First-principles data

compound	symmetry	method	result
Zr3O3N2	Cmc21	r²SCAN	electron density-of-states effective mass 3.7 m_e; effective density of states at the conduction band edge at 300 K 1.8e+20 per cm³; E_CB2 − E_CB1 0.00 eV; effective mass of a hole (m*_h) 2.3 m_e; hole DOS mass m_dh 4.8 m_e; valence band effective density of states N_v at 300 K 2.6e+20 per cm³
Fr3Li2F5 (francium lithium fluoride)	Fmm2	r²SCAN	electron density-of-states effective mass 0.42 m_e; effective density of states at the conduction band edge at 300 K 6.8e+18 per cm³; E_CB2 − E_CB1 0.73 eV; effective mass of a hole (m*_h) 1.8 m_e; hole DOS mass m_dh 4.2 m_e; valence band effective density of states N_v at 300 K 2.1e+20 per cm³
MgCr2SnSe6 (magnesium chromium tin selenide)	R3	r²SCAN	electron density-of-states effective mass 0.99 m_e; effective density of states at the conduction band edge at 300 K 2.5e+19 per cm³; energy distance to the next-lowest conduction band with the same spin orientation 0.46 eV; opposite-spin CB edge relative to the overall CB minimum 0.44 eV; effective mass of a hole (m*_h) 1.4 m_e; hole DOS mass m_dh 2.9 m_e
Rb2Ag2ZrSeS3	P1	r²SCAN+rVV10	electron density-of-states effective mass 0.41 m_e; effective density of states at the conduction band edge at 300 K 6.7e+18 per cm³; E_CB2 − E_CB1 0.58 eV; effective mass of a hole (m*_h) 0.94 m_e; hole DOS mass m_dh 2.4 m_e; valence band effective density of states N_v at 300 K 9.6e+19 per cm³
C5H12ClNO	P21/c	r²SCAN+rVV10	electron density-of-states effective mass 1.9 m_e; effective density of states at the conduction band edge at 300 K 6.8e+19 per cm³; E_CB2 − E_CB1 0.00 eV; effective mass of a hole (m*_h) 8.3 m_e; hole DOS mass m_dh 7.7 m_e; valence band effective density of states N_v at 300 K 5.4e+20 per cm³
Ba3FeF9 (barium iron fluoride)	Pnma	r²SCAN+U	electron density-of-states effective mass 21 m_e; effective density of states at the conduction band edge at 300 K 2.4e+21 per cm³; energy distance to the next-lowest conduction band with the same spin orientation 0.00 eV; opposite-spin CB edge relative to the overall CB minimum 3.39 eV; effective mass of a hole (m*_h) 35 m_e; hole DOS mass m_dh 20 m_e
Ca2MgSe3 (calcium magnesium selenide)	Immm	r²SCAN	electron density-of-states effective mass 0.81 m_e; effective density of states at the conduction band edge at 300 K 1.8e+19 per cm³; E_CB2 − E_CB1 0.69 eV; effective mass of a hole (m*_h) 0.79 m_e; hole DOS mass m_dh 0.87 m_e; valence band effective density of states N_v at 300 K 2e+19 per cm³
RhAsSe	P213	r²SCAN	electron density-of-states effective mass 2.3 m_e; effective density of states at the conduction band edge at 300 K 8.8e+19 per cm³; E_CB2 − E_CB1 0.00 eV; effective mass of a hole (m*_h) 0.41 m_e; hole DOS mass m_dh 2.2 m_e; valence band effective density of states N_v at 300 K 8.1e+19 per cm³
YP3O9 (yttrium metaphosphate)	P21/m	r²SCAN	electron density-of-states effective mass 0.56 m_e; effective density of states at the conduction band edge at 300 K 1e+19 per cm³; E_CB2 − E_CB1 0.59 eV; effective mass of a hole (m*_h) 11 m_e; hole DOS mass m_dh 11 m_e; valence band effective density of states N_v at 300 K 9.4e+20 per cm³
NbOF3	P212121	r²SCAN	electron density-of-states effective mass 7.9 m_e; effective density of states at the conduction band edge at 300 K 5.6e+20 per cm³; E_CB2 − E_CB1 0.00 eV; effective mass of a hole (m*_h) 2.6 m_e; hole DOS mass m_dh 7.3 m_e; valence band effective density of states N_v at 300 K 5e+20 per cm³
RaN (radium nitride)	C2/m	r²SCAN+rVV10	electron density-of-states effective mass 0.82 m_e; effective density of states at the conduction band edge at 300 K 1.8e+19 per cm³; energy distance to the next-lowest conduction band with the same spin orientation 0.51 eV; effective mass of a hole (m*_h) 4.0 m_e; hole DOS mass m_dh 5.2 m_e; valence band effective density of states N_v at 300 K 3e+20 per cm³
MgSiSe3	P21/c	r²SCAN+rVV10	electron density-of-states effective mass 1.7 m_e; effective density of states at the conduction band edge at 300 K 5.4e+19 per cm³; E_CB2 − E_CB1 0.32 eV; effective mass of a hole (m*_h) 1.6 m_e; hole DOS mass m_dh 1.9 m_e; valence band effective density of states N_v at 300 K 6.3e+19 per cm³
TiNbSbO6	P-1	r²SCAN	electron density-of-states effective mass 5.2 m_e; effective density of states at the conduction band edge at 300 K 3e+20 per cm³; E_CB2 − E_CB1 0.01 eV; effective mass of a hole (m*_h) 1.3 m_e; hole DOS mass m_dh 2.6 m_e; valence band effective density of states N_v at 300 K 1e+20 per cm³
Cs3NaHg2Cl8 (cesium sodium mercury chloride)	P-3m1	r²SCAN+rVV10	electron density-of-states effective mass 0.57 m_e; effective density of states at the conduction band edge at 300 K 1.1e+19 per cm³; E_CB2 − E_CB1 0.51 eV; effective mass of a hole (m*_h) 3.3 m_e; hole DOS mass m_dh 6.4 m_e; valence band effective density of states N_v at 300 K 4.1e+20 per cm³
C13H14N6O2	P-1	r²SCAN+rVV10	electron density-of-states effective mass 4.7 m_e; effective density of states at the conduction band edge at 300 K 2.5e+20 per cm³; E_CB2 − E_CB1 0.08 eV; effective mass of a hole (m*_h) 11 m_e; hole DOS mass m_dh 8.6 m_e; valence band effective density of states N_v at 300 K 6.4e+20 per cm³
CsPb(BF4)3	Cm	r²SCAN	electron density-of-states effective mass 6.9 m_e; effective density of states at the conduction band edge at 300 K 4.5e+20 per cm³; E_CB2 − E_CB1 0.08 eV; effective mass of a hole (m*_h) 15 m_e; hole DOS mass m_dh 18 m_e; valence band effective density of states N_v at 300 K 1.9e+21 per cm³
RbCaScF6	Imma	r²SCAN	electron density-of-states effective mass 0.65 m_e; effective density of states at the conduction band edge at 300 K 1.3e+19 per cm³; E_CB2 − E_CB1 0.28 eV; effective mass of a hole (m*_h) 9.1 m_e; hole DOS mass m_dh 16 m_e; valence band effective density of states N_v at 300 K 1.6e+21 per cm³
Gd7RuI12 (gadolinium ruthenium iodide)	R-3	r²SCAN+rVV10	electron density-of-states effective mass 13 m_e; effective density of states at the conduction band edge at 300 K 1.1e+21 per cm³; energy distance to the next-lowest conduction band with the same spin orientation 0.00 eV; effective mass of a hole (m*_h) 10 m_e; hole DOS mass m_dh 5.5 m_e; valence band effective density of states N_v at 300 K 3.2e+20 per cm³
CsVOF4 (cesium oxotetrafluorovanadate(V))	Pnma	r²SCAN	electron density-of-states effective mass 50 m_e; effective density of states at the conduction band edge at 300 K 8.8e+21 per cm³; E_CB2 − E_CB1 0.00 eV; effective mass of a hole (m*_h) 14 m_e; hole DOS mass m_dh 18 m_e; valence band effective density of states N_v at 300 K 2e+21 per cm³
InSb2O4Br	P4/mmm	r²SCAN	electron density-of-states effective mass 0.27 m_e; effective density of states at the conduction band edge at 300 K 3.6e+18 per cm³; E_CB2 − E_CB1 1.51 eV; effective mass of a hole (m*_h) 0.83 m_e; hole DOS mass m_dh 1.4 m_e; valence band effective density of states N_v at 300 K 4.1e+19 per cm³
KMgScCl6 (potassium magnesium scandium chloride)	P-31c	r²SCAN+rVV10	electron density-of-states effective mass 18 m_e; effective density of states at the conduction band edge at 300 K 2e+21 per cm³; E_CB2 − E_CB1 0.00 eV; effective mass of a hole (m*_h) 6.0 m_e; hole DOS mass m_dh 9.8 m_e; valence band effective density of states N_v at 300 K 7.7e+20 per cm³
SnP2N4	Cmm2	r²SCAN	electron density-of-states effective mass 2.6 m_e; effective density of states at the conduction band edge at 300 K 1e+20 per cm³; E_CB2 − E_CB1 0.01 eV; effective mass of a hole (m*_h) 2.4 m_e; hole DOS mass m_dh 5.5 m_e; valence band effective density of states N_v at 300 K 3.2e+20 per cm³
Rb2Pd4U6S17	P4/mnc	r²SCAN	electron density-of-states effective mass 3.0 m_e; effective density of states at the conduction band edge at 300 K 1.3e+20 per cm³; energy distance to the next-lowest conduction band with the same spin orientation 0.00 eV; opposite-spin CB edge relative to the overall CB minimum 0.38 eV; effective mass of a hole (m*_h) 3.0 m_e; hole DOS mass m_dh 1.5 m_e
C8H6Br4	P-1	r²SCAN+rVV10	electron density-of-states effective mass 4.8 m_e; effective density of states at the conduction band edge at 300 K 2.6e+20 per cm³; E_CB2 − E_CB1 0.03 eV; effective mass of a hole (m*_h) 7.0 m_e; hole DOS mass m_dh 7.0 m_e; valence band effective density of states N_v at 300 K 4.6e+20 per cm³